Simulation summary

At the DFT (r2SCAN) level, TiRhIrCu (Pmmm) shows an average volume per atom of 13.6 Å³/atom.
At the r2SCAN+rVV10 level, calcium antimonide (P3̄m1) shows a me* (∥ ab) of 0.75 m0 and an electron effective mass along the c axis of 0.53 m0.
At the hybrid DFT (HSE06) level, the Hg self-interstitial in metacinnabar (mercury sulfide) (remark: further charges may be stable; From another starting structure this defect rearranged the whole cell, so a lower form exists, its energies are upper limits, and its levels may be wrong) shows a (2+/+) defect level above the top of the valence band of 0.38 eV, a (2+/+) defect level below the bottom of the conduction band of 0.01 eV, a (+/0) defect level above the top of the valence band of 0.39 eV and a (+/0) defect level below the bottom of the conduction band of 0.00 eV.
According to r2SCAN+rVV10, ordered InAs₀.₂₅P₀.₇₅ (Amm2) has an average volume per atom of 26.1 Å³/atom.
At the DFT (r2SCAN) level, strontium metaantimonate (P6₃/mcm) (at 300 K) shows a median speed of the phonons responsible for heat conduction along the easiest heat-flow direction of 2.3 km/s and a median lifetime of the phonons responsible for heat conduction along the easiest heat-flow direction of 17 ps.
At the DFT (r2SCAN) level, Zn₃WO₆ (Pna2₁) shows an enthalpy of formation of -1.87 eV per atom.
At the DFT (r2SCAN) level, Mn2CoSb (Imm2) shows a maximum phonon wavenumber of 258 1/cm, a DOS-weighted average phonon frequency ωav of 147 1/cm, a Debye characteristic temperature from the first moment of the phonon spectrum of 283 K, a width of the widest forbidden frequency range between phonon bands of 0 1/cm, an energy of zero-point lattice vibrations of 27.4 meV/atom and a specific heat at constant volume at 298 K of 0.328 kJ/(kg K).
At the DFT (r2SCAN) level, CaCrIrO₆ (P3̄1c) shows a Néel transition temperature of 64 K, a mean-field ordering temperature of 437 K, a Curie–Weiss temperature of -562 K, a magnon bandwidth of 191 meV and a fastest spin-wave speed of 60 km/s.
At the DFT (r2SCAN) level, BaPd4Zn8 (I4/mmm) shows a plasma frequency of 5.25 eV, an rms band velocity at the Fermi level of 6.81 ×10⁵ m/s, an electrical resistivity times electron MFP of 12.9 ×10⁻¹⁶ Ω m², a plasma frequency along the direction where it is lowest of 3.53 eV, a Drude plasma energy (maximum over directions) of 5.92 eV and a product of resistivity and electron mean free path along the most favourable axis of 10.4 ×10⁻¹⁶ Ω m².
According to DFT (r2SCAN), Ti4MoAu3 (P4/mmm) has an average partial charge on titanium by Bader partitioning of 1.33 e, an average partial charge on molybdenum by Bader partitioning of -1.09 e and an average partial charge on gold by Bader partitioning of -1.41 e.
According to DFT (r2SCAN), BeCN₂ (Cmc2₁) has a net spin moment of 0.00 μ_B/atom.
According to SCAN, SrAgZn (Imm2) (remark: doubtful: it includes the strain energy of another functional's geometry) has an enthalpy of formation of -0.29 eV per atom.